First-principles data

Zr2Ti5C3N4 (space group R3m), +2.4% biaxial strain in the (0001) plane, other dimensions held by PET-OMat-S (machine-learned potential) → ΔE vs. the undeformed cell 21.65 meV/atom, mean in-plane stress (negative in compression) 12.83 GPa
FrOH·H2O (space group Amm2, no. 38) by r2SCAN shifted to the HSE06 gap → n_a(589 nm) 1.63, index of refraction for b-polarized light (589 nm) 1.66, refractive index n_c at 589 nm 1.63
V5Fe4Co (space group P4/mmm, no. 123) by r2SCAN meta-GGA → volume-normalised absorption cross-section of a small spherical particle in water over 400–700 nm 9.7 μm²/μm³, volume-normalised absorption cross-section of a small spherical particle in water over 700–1350 nm 5.4 μm²/μm³
NbCoAl5 (space group P4/mmm, no. 123), neutral vacancy on the Nb sublattice, supercell size: 28 atoms, reference: pure elements by r2SCAN meta-GGA (remark: doubtful) → ΔE_f 0.7 eV
CuCr4SnSe8 (space group F-43m) by r2SCAN meta-GGA → avg. Bader vol. (Cu) 16.4 Å^3, avg. Bader vol. (Cr) 10.9 Å^3, avg. Bader vol. (Sn) 23.7 Å^3, avg. Bader vol. (Se) 27.8 Å^3
Y2Cu4GaSi3 (space group P-4m2, no. 115) by r2SCAN meta-GGA → bulk modulus B 119 GPa
Zr2N2Po (space group Pnma, no. 62) by r2SCAN+rVV10 → shear elastic modulus 34 GPa, modulus of elasticity 91 GPa
HfNiP (space group Pnma, no. 62) by r2SCAN meta-GGA → single-crystal elastic constant C44 132 GPa, single-crystal elastic constant C55 94.6 GPa, single-crystal elastic constant C66 90.6 GPa
NiRhAs6 (space group C2/m, no. 12) by r2SCAN meta-GGA → ħω_p 2.27 eV, v_F,rms 3.02 ×10⁵ m/s, interconnect figure of merit ρλ 31.7 ×10⁻¹⁶ Ω m², smallest principal plasma frequency 2.02 eV, largest intraband plasma frequency 2.40 eV, product of resistivity and electron mean free path along the most favourable axis 26.7 ×10⁻¹⁶ Ω m²
AgHg3 (space group P-6m2), (10-11) surface by DFT-LDA → surface formation energy 0.5 J/m^2
CaMgIr (space group Pnma, no. 62) by r2SCAN meta-GGA → volume-normalised absorption cross-section of a small spherical particle in water over 400–700 nm 18 μm²/μm³, volume-normalised absorption cross-section of a small spherical particle in water over 700–1350 nm 6.0 μm²/μm³
Zr3Rh2Sn3 (space group P-62m, no. 189) by r2SCAN meta-GGA → bare conduction-electron plasma energy E_p 3.29 eV, minimum unscreened ħω_p over polarizations 2.79 eV, lowest plasmon energy 15.58 eV, solar absorptance of an opaque sample 41 %, visible light transmittance of a 10 nm film 21 %, width of the energy range where the principal components of Re ε differ in sign 0.00 eV
Sr2PtAg3Sn4 (space group P-4m2, no. 115) by r2SCAN meta-GGA → Pt 5d orbital occupancy per atom 9.2, band center ε_5d − E_F of occupied Pt states -3.15 eV, Ag 4d orbital occupancy per atom 9.8, band center ε_4d − E_F of occupied Ag states -5.36 eV, Sn 5s orbital occupancy per atom 1.6, band center ε_5s − E_F of occupied Sn states -7.45 eV
Y3Pt2Ag3 (space group P-62m, no. 189) by HSE06 hybrid DFT (remark: doubtful: it includes the strain energy of another functional's geometry) → formation energy -0.8 eV atom⁻¹
corundum-type dititanium trioxide by HSE06 hybrid DFT (remark: in its own antiferromagnetic order) → magnetic moment 0.0 Bohr magnetons per atom
ordered Sc0.5Al0.5N (space group R3m, no. 160), ε_biax = +2% in the (0001) plane by DFT (PBEsol) (remark: without LO-TO splitting) → maximum zone-center phonon frequency (no LO-TO splitting) 671 cm-1